First-principles data

According to DFT-HSE06, C14H8O2N2Br2 (space group P-1) has a computed least direct gap of 2.25 eV and a computed band gap with spin-orbit coupling of 1.47 eV.